Simulation summary

K4 S7 V2 (space group C2/m, no. 12) by r2SCAN+rVV10 => calculated band gap 1.22 eV
N8 Sc3 Ti5 (space group R-3m, no. 166), uniaxially strained by -1% along [1-100] by DFT (r2SCAN) => calculated band gap 0.00 eV